Zr₂Pd₂AlBi [I-42d] was studied in DFT (r2SCAN), where its electron occupation of the 6s subshell per bismuth atom equals 1.6, its Bi 6s-band center vs. VBM (occupied states) equals -11.56 eV, its electron occupation of the 6p subshell per bismuth atom equals 3.6 and its Bi 6p-band center vs. VBM (occupied states) equals -3.10 eV.
The Cl_S–v_W center in 2H-WS₂ was studied in hybrid DFT (HSE06), where its pair binding energy (positive = bound) for Cl_S⁺ + v_W⁻ → (Cl_S-v_W)⁰ equals 1.87 eV, its pair binding energy (positive = bound) for Cl_S⁺ + v_W²⁻ → (Cl_S-v_W)⁻ equals 2.36 eV and its pair binding energy (positive = bound) for Cl_S⁰ + v_W²⁻ → (Cl_S-v_W)²⁻ equals 2.58 eV.
Within r2SCAN+U, CaMg₆MnO₈ [P4/mmm] is found to have a m_e* (∥ ab) of 0.36 m_e and an effective mass of electrons along the crystallographic c axis of 0.35 m_e.
Within DFT (r2SCAN), the (110) surface of HfSb [P213] is found to have a surface energy σ of 1.21 J m⁻².
Within DFT (r2SCAN), LaSeO₃F [P-1] is found to have a softest optical mode frequency at q = 0 (negative if unstable) of 35.67 1/cm, an orientationally averaged electronic relative permittivity ε_r,∞ of 2.782 and a static refractive index n(0) averaged over directions of 1.668.
Within DFT (r2SCAN), BaTa₂O₆ [P-31m] (600 K) is found to have a cubic-to-harmonic force ratio in percent at classical thermal displacements of 20, a Γ_4ph as a percentage of Γ_total for heat-carrying phonons of 25 and a coherences' conductivity κ_C as a percentage of total lattice thermal conductivity of 25.
Within DFT (r2SCAN), Nb₄Ru₅Pt [C2/m] is found to have a C44 of 103 GPa, a C55 of 97.1 GPa, a C66 of 120 GPa, a C15 of 19.2 GPa, a C25 of 10.8 GPa and a C35 of -11.9 GPa.
PbPaCl₆ [P-31c] was studied in r2SCAN+rVV10, where its energy above the hull (EAH) equals 40 meV atom⁻¹, its cohesive energy of the solid equals 4.17 eV/atom, its D_calc equals 4.47 g/cm³ and its DFT+SOC formation energy equals -1.902 eV/atom.
A Hᵢ center in monoclinic Sr₂ZnWO₆ was studied in r2SCAN with HSE06 band edges (remark: The perfect crystal gains by a distortion that a defect or a carrier set off in another calculation, so it is probably unstable at 0 K, and these numbers are for the undistorted form), where its emission bandwidth at 300 K for hole capture by a center of charge 0 equals 0.67 eV.
Within r2SCAN shifted to the HSE06 gap, RbKRuF6 [P312] is found to have a calculated absorption threshold measured from the band-gap energy of 0.08 eV, a direct optical absorption onset E_onset at 10 μm⁻¹ of 6.41 eV, a direct contribution to the absorption coefficient at 589 nm of 0.00 per μm and a η_max of an ideal 0.5 μm thick solar cell (direct transitions only) of 1.3 %.
Within DFT (r2SCAN), HoCuPb [P6₃mc] is found to have a real relative permittivity (n² − k²) at 633 nm of 13 and an ε″(633 nm) of 36.
Within hybrid DFT (HSE06), Ag₃Sc₃HfS₈ [C2/m] is found to have a calculated E_g^dir of 2.17 eV, a calculated electronic band gap E_g with SOC included of 2.03 eV and a calculated minimum vertical band gap in the presence of SOC of 2.16 eV.
Within r2SCAN+U, Mg₂MnF₆ [P4₂/mnm] is found to have a D_calc of 3.46 g/cm³ and an E_hull (compound itself excluded from the hull) of 7 meV atom⁻¹.
Within DFT (r2SCAN), BaCu₂Sn₂ [P4/nmm] is found to have a resistivity × MFP, worst axis of 24.9 ×10⁻¹⁶ Ω m².
Within DFT (r2SCAN), amorphous Al54Si36La10 oxide (remark: a learned potential made the glass) is found to have a zero-frequency dielectric constant of 8.061.
Within MS1, a Va_V⁰ center in MgV₂Cl₆ [C2/m] (27-atom supercell) (remark: not the ground state) is found to have a total spin moment m_s of the cell of 13 μB and a max. atomic spin moment m_s of 2.586 μB.
Within DFT (r2SCAN), ScNi₄Ga₈ [I4/mmm] is found to have a volume-normalised absorption cross-section of a small spherical particle in water over 400–700 nm of 13 μm²/μm³ and a volume-normalised absorption cross-section of a small spherical particle in water over 700–1350 nm of 5.1 μm²/μm³.
Zn4InPTe4 [R3m] was studied in an independent-particle absorption spectrum (r2SCAN, shifted to HSE06+D3's gap), where its calculated absorption onset offset E_onset − E_g equals 0.16 eV.
Within r2SCAN+rVV10, GeSiC2 [P-4m2] is found to have a D_calc of 4.69 g/cm³, an E_hull (compound itself excluded from the hull) of 175 meV atom⁻¹ and a cohesive energy of the solid of 6.06 eV/atom.
α-WC (+3% axial strain in the [11-20] direction) was studied in SOGGA, where its electronic density of states near the Fermi level (within about 0.2 eV) equals 0.148 states/eV per atom, its E(ε) − E(0) equals 16.37 meV atom⁻¹ and its uniaxial stress (tension positive) equals 17.33 GPa.
A Eu_Zn center in ZnTaO₃F [P-1] was studied in r2SCAN with HSE06 band edges, where its unpaired electron count at charge +2 equals 5, its unpaired electron count at charge +1 equals 6 and its unpaired electron count at charge 0 equals 7.
Within r2SCAN+rVV10, VTeSe [C2/m] is found to have a resistivity × MFP, worst axis of 187 ×10⁻¹⁶ Ω m².
BiCrTeO₆ [P-31c] was studied in r2SCAN+U, where its vibrational contribution to the free energy at 50 K equals 69 meV atom⁻¹, its vibrational contribution to the free energy at 100 K equals 67 meV atom⁻¹, its vibrational contribution to the free energy at 200 K equals 58 meV atom⁻¹, its vibrational contribution to the free energy at 298 K equals 42 meV atom⁻¹, its vibrational contribution to the free energy at 600 K equals -43 meV atom⁻¹ and its vibrational contribution to the free energy at 1000 K equals -211 meV atom⁻¹.
CaGa2O4 [Pbcm] was studied in DFT (r2SCAN), where its formation energy from the elements equals -2.38 eV/atom.